Within r2SCAN with spin–orbit coupling, Th2AlH4 (space group #140) (remark: The undoped crystal's own electrons and holes change the coefficient by 10 μV/K or more up to 10²¹ per cm³ at 300 K, up to 10²¹ at 600 K and up to 10²¹ at 900 K, and the second set's often at heavier doping and lower temperature too. Those values hang on the overlap, and on giving electrons and holes the same relaxation time. r2SCAN can close a real gap. HSE06 gives these bands no gap) is found to have an intrinsic Seebeck coefficient along the a axis at room temperature of 2 μV/K, an intrinsic Seebeck coefficient along the a axis at 600 K of 1 μV/K, an intrinsic Seebeck coefficient along the a axis at 900 K of -1 μV/K, a Seebeck coefficient S_c of the undoped material at room temperature of 6 μV/K, a Seebeck coefficient S_c of the undoped material at 600 K of 11 μV/K and a Seebeck coefficient S_c of the undoped material at 900 K of 8 μV/K.